DFT results

Formula; Symmetry; Theory; Result
Nb6InPb; Pm-3; r2SCAN; "volume of the unit cell 151.3 Å³; number of atoms in the cell 8"
Ti2Mo5; C2/m; EAM (force field); cell volume (Z = 2) 224.6 Å³
CsSnBiI4Br2; Cc; PBEsol; "unit-cell volume 1689 Å³; number of atoms in the cell 36"
MgSc2HfTe6; P-31m; r²SCAN+rVV10; volume of the conventional unit cell (20 atoms) 589.2 Å³
rock-salt CsH; -; rev-vdW-DF2; unit cell volume (Z = 4) 256.9 Å³
Sr2SnTiO6; P4/mmm; MACE-MPA-0 (machine-learned potential); cell volume V (Z = 1) 130.4 Å³
Fe5Sn; Cmmm; PET-OMat-S (machine-learned potential); "unit cell volume (12 atoms) 157.8 Å³; volume per atom 13.15 Å³"
Lu2Si2O7; C2/m; r2SCAN; "cell volume V (Z = 2) 275.9 Å³; volume per atom 12.54 Å³"
Y2MnCrO6; P21/c; r²SCAN+U; volume of the unit cell (20 atoms) 222.0 Å³
stannite BeCu2SnSe4; I-42m; PBEsol; "unit cell volume (16 atoms) 337.2 Å³; volume per atom 21.07 Å³"
SrIn4; C2/m; r2SCAN; "unit cell volume (10 atoms) 291.7 Å³; volume per atom 29.17 Å³"
breithauptite (NiSb); P63/mmc; LAK; "unit cell volume 72.33 Å³; number of formula units Z 2"
Mn6GaCuN2; Fm-3m; LDA; "unit cell volume (Z = 4) 397.0 Å³; volume per atom 9.926 Å³"
CuAlO2; R-3m; PET-OMAD-S (machine-learned potential); "unit-cell volume (hexagonal axes) 110.5 Å³; number of formula units Z 3"
KNaTaNbO6; P42mc; r2SCAN; "unit cell volume 252.0 Å³; number of formula units Z 2"
CuO; P42/mmc; SevenNet-0 (machine-learned potential); "volume of the unit cell 44.43 Å³; number of atoms in the cell 4"
C14 CeOs2; P63/mmc; r2SCAN; cell volume (12 atoms) 218.6 Å³
PbMg2Cl6; P-31m; r2SCAN; cell volume V (Z = 1) 242.4 Å³
AgZn5; Cmmm; r2SCAN; "unit cell volume (12 atoms) 176.1 Å³; volume per atom 14.68 Å³"
Ba7Sr; Fm-3m; PBEsol; "volume of the unit cell 1848 Å³; number of formula units Z 4"
1T-TiSe2; -; PBE+D3(BJ); cell volume (Z = 1) 61.49 Å³
Pb2CGe; P63mc; r2SCAN; conventional cell volume (Z = 2) 200.1 Å³
hexagonal FeGe; P6/mmm; rVV10; "cell volume V 88.32 Å³; number of atoms in the cell 6"
SnGe5N8; Pm; r2SCAN; "unit cell volume 182.5 Å³; number of atoms in the cell 14"